DFT-r2SCAN run on Fe13Ge3 in No. 221, +3% strain applied along the [111] axis finished: average DOS within approximately ±0.4 eV of the Fermi level = 0.658 states/eV per atom, DOS spin polarization near EF = -42.86 %, highest spin magnetic moment among all atomic sites = 2.780 Bohr magnetons
DFT-r2SCAN run on Sc4Ni5Zn in P4/mmm finished: CIELAB lightness L* = 69, redness (a*) = 4, yellowness (b*) = 0.00, C* (CIELAB color) = 4
r²SCAN with HSE06 band edges run on CsTaB2O6 in Pmn21, interstitial O, in the growth that favours it most finished: formation energy in the +2 charge state with the Fermi level at the valence band maximum = 0.11 eV, formation energy in the +1 charge state with the Fermi level at the valence band maximum = 0.74 eV, formation energy in the 0 charge state with the Fermi level at the valence band maximum = 2.25 eV, formation energy in the -1 charge state with the Fermi level at the valence band maximum = 4.53 eV, formation energy in the -2 charge state with the Fermi level at the valence band maximum = 6.46 eV
DFT-r2SCAN run on K3Tl2InO6 in C2/m finished: average of the 6 shortest interatomic distances from the K site = 2.718 Å
DFT-r2SCAN run on SrHfN2 in No. 129 finished: minimum optical phonon frequency ω_min at the Γ point (imaginary modes negative) = 80.44 cm^-1, average lattice thermal conductivity at 300 K = 7.464 W/(m K), phonon thermal conductivity κph in the plane normal to c at 300 K = 7.890 W/(m K), lattice contribution to the c-axis thermal conductivity at 300 K = 6.612 W/(m K), mean phonon thermal conductivity κph at 300 K, excluding phonon-isotope scattering = 7.487 W/(m K)
r²SCAN+rVV10 run on Fr3OI in No. 194 finished: first-neighbor distance r(Fr–O) = 2.87 Å, first-neighbor distance r(Fr–I) = 4.08 Å
r²SCAN+rVV10 run on BaYMnTe4 in No. 11 finished: ⟨V_Bader⟩(Ba) = 28.5 Å³, ⟨V_Bader⟩(Y) = 17.1 Å³, ⟨V_Bader⟩(Mn) = 14.8 Å³, ⟨V_Bader⟩(Te) = 41.7 Å³
DFT-r2SCAN run on Ti2Pt9Sn in No. 123 finished: N(EF) including spin-orbit coupling = 0.25 per eV per atom
DFT-HSE06 run on CoSi2(001)/Si0.5Ge0.5(001) interface with Al substituted for Ge or Si, 1.62×10¹⁴ cm⁻² (remark: the contact is strongly strained; an idealized interface; the same calculation in r2SCAN failed its lab check) finished: E_seg (relative to bulk Si0.5Ge0.5) = -1.05 eV, E_seg (relative to bulk CoSi2) = -0.35 eV, E(dopant in CoSi2) − E(dopant in Si0.5Ge0.5) = -0.71 eV
r²SCAN+rVV10 run on C8H6AgN3O2 in No. 14 finished: interlayer spacing in the crystal = 11.35 Å, shortest interatomic distance between layers = 2.27 Å
DFT-r2SCAN run on BaAu4In2Ga in R-3m finished: Im ε_inter at ħω = 3 eV = 10, Im ε_inter at ħω = 5 eV = 3.5
DFT-PBEsol run on Ga2AlAsS3 in No. 8 finished: atomic volume = 22.2 Å³/atom